First-principles data

* Ge₂C (space group #156): GFN1-xTB (tight binding) volume of the unit cell 98.09 Å³, number of formula units Z 2